Simulation summary

Fe$_{3}$CoPdNi(010) slab (Amm2), 7.3 Å film / AM05 / density of states within about 0.2 eV of the Fermi level: 1.046 states/eV per atom / spin polarisation near the Fermi level: -71.82 % / largest spin moment on one atom: 2.983 μB
B2 NiAl (Pm-3m) / DFT-PBE / density of states within about 0.2 eV of the Fermi level: 0.421 states/eV per atom / mean Fermi velocity: 7.128 10⁵ m/s / Drude plasma energy (mean over directions): 7.114 eV / Drude plasma energy (in the basal plane): 7.119 eV / Drude plasma energy (along c): 7.104 eV / resistivity times mean free path, ρλ (mean over directions): 7.418 10⁻¹⁶ Ω m²
MgPd$_{3}$ (Pm$\bar{3}$m), on the lattice of LaPd3 / DFT-r2SCAN / density of states within about 0.2 eV of the Fermi level: 0.963 states/eV per atom / mean Fermi velocity: 2.993 10⁵ m/s / Drude plasma energy (mean over directions): 5.177 eV / resistivity times mean free path, ρλ (mean over directions): 10.55 10⁻¹⁶ Ω m²
hcp Hf (P63/mmc), at 4 GPa / DFT-PBEsol / density of states within about 0.2 eV of the Fermi level: 0.785 states/eV per atom / mean Fermi velocity: 3.507 10⁵ m/s / Drude plasma energy (mean over directions): 4.324 eV / Drude plasma energy (in the basal plane): 4.218 eV / Drude plasma energy (along c): 4.527 eV / resistivity times mean free path, ρλ (mean over directions): 13.39 10⁻¹⁶ Ω m²
SrAg$_{2}$Si$_{2}$ (I4/mmm) / rev-vdW-DF2 / density of states within about 0.2 eV of the Fermi level: 0.286 states/eV per atom
RuCu$_{2}$ (I4/mmm) / DFT-PBE / density of states within about 0.2 eV of the Fermi level: 0.808 states/eV per atom / mean Fermi velocity: 4.193 10⁵ m/s
Li2IrGa (F-43m), (110) surface, 10.5 Å film / DFT-PBEsol / density of states within about 0.2 eV of the Fermi level: 0.327 states/eV per atom
ZrNbN (P3m1) / DFT-PBE / density of states within about 0.2 eV of the Fermi level: 0.329 states/eV per atom / mean Fermi velocity: 3.373 10⁵ m/s
TiNbC (P3m1) / DFT (LDA) / density of states within about 0.2 eV of the Fermi level: 0.966 states/eV per atom / mean Fermi velocity: 2.629 10⁵ m/s
B2 RhAl (Pm$\bar{3}$m), at 4.5 GPa / AM05 / density of states within about 0.2 eV of the Fermi level: 0.250 states/eV per atom / mean Fermi velocity: 5.918 10⁵ m/s / Drude plasma energy (mean over directions): 4.964 eV / resistivity times mean free path, ρλ (mean over directions): 16.95 10⁻¹⁶ Ω m²
RhAl$_{3}$ (Pm$\bar{3}$m) / WC / density of states within about 0.2 eV of the Fermi level: 0.310 states/eV per atom / mean Fermi velocity: 6.251 10⁵ m/s
Ga-I / DFT-PBEsol / density of states within about 0.2 eV of the Fermi level: 0.218 states/eV per atom / mean Fermi velocity: 7.838 10⁵ m/s / Drude plasma energy (mean over directions): 6.240 eV / resistivity times mean free path, ρλ (mean over directions): 15.74 10⁻¹⁶ Ω m²